Computed values

Within HSE06, Pb3SSeTe (space group No. 12) is found to have a unit cell volume (24 atoms) of 722.0 Å³.

Within vdW-DF3-opt2, hexagonal HfB2 is found to have a unit cell volume (3 atoms) of 29.58 Å³.

HoAl3B4O12 (space group No. 155) was studied in HSE06, where its unit cell volume (hexagonal axes) equals 536.4 Å³ and its number of formula units Z equals 3.

AlMgB4 (space group No. 71) was studied in r²SCAN, where its unit cell volume equals 106.2 Å³, its number of atoms in the cell equals 12 and its volume per atom equals 8.853 Å³.